Computed values

Pnma LaLuO<sub>3</sub> (100) grown on Fm-3m VN (100) by r2SCAN+rVV10 (remark: this method missed its lab check) -> out-of-plane static dielectric constant of the film material (bulk value) 25.0, bulk ε<sub>∞</sub>,zz of the film material (z along the film normal) 4.44
Ir<sub>8</sub>MgY<sub>3</sub> [R3m, #160] by DFT-r2SCAN -> hyperbolic bandwidth 0.00 eV, average interband ε₂ between 800 and 2500 nm 61
ThAuKSe<sub>3</sub> [Cmcm, #63] by r2SCAN+rVV10 -> abs(C<sub>Q</sub>) for Th 878 MHz, highest ν<sub>NQR</sub>(Th) 255 MHz
InCu<sub>2</sub>BaS<sub>4</sub> [I-42m, #121] by DFT-r2SCAN -> J<sub>s</sub> 0.036 T, DOS spin polarization at E<sub>F</sub> 11 %
beta-AuSe, p-type carriers by HSE06 + SOC -> Seebeck coefficient at 900 K and a carrier concentration of 1e+18 cm⁻³ -59 μV K⁻¹, Seebeck coefficient at 900 K and a carrier concentration of 1e+19 cm⁻³ -28 μV K⁻¹, Seebeck coefficient at 900 K and a carrier concentration of 1e+20 cm⁻³ 165 μV K⁻¹, Seebeck coefficient at 900 K and a carrier concentration of 1e+21 cm⁻³ 94 μV K⁻¹
ordered CsCeTe<sub>0.5</sub>S<sub>1.5</sub> [P3m1, #156] by r2SCAN+rVV10 -> distance to the convex hull 20 meV per atom, cohesive energy per atom 4.75 eV atom⁻¹, theoretical density 4.74 g/cc, ΔE<sub>f</sub> with SOC -1.962 eV atom⁻¹
SnCoF<sub>6</sub> [R-3, #148] by PBEsol+DMFT -> calculated E<sub>g</sub> 3.39 eV
Sr2Li2BiSbTe6 [P-1], 2 + 2 superlattice by DFT-PBEsol -> electron band mass 0.18 m_0
C<sub>18</sub>H<sub>10</sub>Cl<sub>2</sub>O<sub>2</sub>Se<sub>2</sub> [P-1, #2], at 4 GPa by r2SCAN+D3(BJ) -> average volume per atom 9.6 A^3/atom
SnHf<sub>4</sub>PN<sub>2</sub> [P-6m2, #187] by DFT-r2SCAN -> real part of the relative permittivity at 633 nm 2.3, ε<sub>2</sub> at 633 nm 21
AuAgPt<sub>2</sub>Ba<sub>6</sub> [R3, #146] by DFT-r2SCAN -> Ag-site V<sub>zz</sub> -1.97 ×10²¹ V/m², asymmetry parameter of the electric field gradient at Ag 0.00
delta-SnAu by DFT-r2SCAN -> wavenumber of the lowest-lying optical phonon at the Brillouin zone centre (negative if imaginary) 48.80 cm⁻¹
In<sub>2</sub>MgTe<sub>4</sub> [P-42m, #111] by DFT (LDA) -> average volume per atom 33.2 A^3/atom
BaMnS<sub>2</sub>O<sub>8</sub> [P321, #150] by r2SCAN+U -> electron band mass 2.00 m_0
Li<sub>2</sub>N<sub>2</sub>H<sub>12</sub>B<sub>2</sub> [P2<sub>1</sub>2<sub>1</sub>2<sub>1</sub>, #19] by r2SCAN+rVV10 -> G 9.6 GPa, elastic modulus 24.0 GPa, Poisson coefficient 0.25, theoretical density 0.88 g/cc, bulk modulus (K) 15.2 GPa, elastic anisotropy (universal index) 0.69
RhNi<sub>3</sub>Se<sub>4</sub> [P-43m, #215] by DFT-r2SCAN -> total magnetic moment per atom 0.00 μ_B/atom
BiSr<sub>4</sub>SbO [I4mm, #107] by r2SCAN+rVV10 -> Bi 6s orbital occupancy per atom 1.8, occupied Bi 6s band center relative to the valence band maximum -9.71 eV, Bi 6p orbital occupancy per atom 4.9, occupied Bi 6p band center relative to the valence band maximum -1.15 eV, Sb 5s orbital occupancy per atom 1.8, occupied Sb 5s band center relative to the valence band maximum -8.10 eV
MgSnN2 [I-42d], C on N's site, in equilibrium with the phases into which the crystal would decompose by r2SCAN with HSE06 band edges -> E<sub>form</sub> at the VBM (q = +1) 3.73 eV, E<sub>form</sub> at the VBM (q = 0) 4.33 eV, E<sub>form</sub> at the VBM (q = -1) 6.11 eV
AlRhTiMg [F-43m, #216] by PET-OMat-S+D3(BJ) (machine-learned potential) -> wavenumber of the lowest-lying optical phonon at the Brillouin zone centre (negative if imaginary) 191.7 cm⁻¹, direction-averaged lattice contribution to the thermal conductivity at 300 K 13.64 W/mK, orientation-averaged phonon thermal conductivity at 300 K for isotopically pure material 13.87 W/mK
AlN/Al0.625Ga0.375N on AlN(0001) by HSE06 + SOC -> conduction band lineup (second layer measured from the first layer) -0.644 eV, calculated E<sub>g</sub>(first layer) 5.64 eV, calculated E<sub>g</sub>(second layer) 4.69 eV
Zr<sub>2</sub>HfSc [Pnma, #62] by DFT-PBEsol -> ΔE<sub>f</sub> -0.02 eV atom⁻¹
Ti4Mo3Cu [Pmmm] by DFT-r2SCAN -> Ti 3d orbital occupancy per atom 2.9, normalized first moment of the occupied Ti 3d projected density of states about E<sub>F</sub> -1.53 eV, Mo 4d orbital occupancy per atom 5.5, normalized first moment of the occupied Mo 4d projected density of states about E<sub>F</sub> -1.73 eV, Cu 3d orbital occupancy per atom 9.6, normalized first moment of the occupied Cu 3d projected density of states about E<sub>F</sub> -3.48 eV
AcCsO<sub>2</sub> [P6<sub>3</sub>/mmc, #194] by DFT-HSE06 -> calculated E<sub>g</sub> 4.18 eV
Pt<sub>2</sub>Zr<sub>2</sub>Hf<sub>3</sub> [C2/m, #12] by DFT-r2SCAN -> CIE L* 79, a* 1, color parameter b* 2, C*<sub>ab</sub> 2
RuO<sub>4</sub> [C2/c, #15], at 3 GPa by r2SCAN+D3(BJ) -> wavenumber of the lowest-lying optical phonon at the Brillouin zone centre (negative if imaginary) 68.98 cm⁻¹
wolframite-type WMgO<sub>4</sub> [P2/c, #13], gap: G0W0 by MPB, on r2SCAN with the gap of G0W0@r2SCAN -> shortest wavelength with anomalous dispersion in a waveguide 583 nm
CdSr<sub>3</sub>F<sub>8</sub> [I4/mmm, #139] by DFT-r2SCAN -> energy separation ΔE to the next valence band 0.00 eV
TiZr<sub>4</sub>HfN<sub>6</sub> [P4mm, #99] by DFT-r2SCAN -> average volume per atom 11.6 A^3/atom
Nb<sub>4</sub>B<sub>2</sub>SnAs (11-20) [P-6m2, #187], 6.6 Å thin film by MACE-MPA-0 (machine-learned potential) -> surface energy γ 2.15 J m-2
CrMoSi [Pnma, #62] by DFT-r2SCAN -> compression modulus 188 GPa
rhombohedral YOF [R-3m, #166], p-type carriers by PBEsol on HSE06 bands (remark: At their thermal speed the carriers would travel less than 0.5 nm between collisions, so transport in bands, which the calculation assumes, doesn't hold) -> carrier drift mobility (300 K) 4.3 cm2/V·s, weighted mobility (T = 300 K) 110 cm2/V·s, diffusion constant at 300 K 0.11 cm²/s, momentum scattering time (300 K) 6.8 fs, acoustic phonon contribution to resistivity (to the nearest 5%) 5, conductivity effective mass m*<sub>c</sub> at T = 300 K 2.8 m_0
La2Ni3IrP4 [P-4m2] by DFT-r2SCAN -> J<sub>s</sub> 0.093 T, DOS spin polarization at E<sub>F</sub> 25 %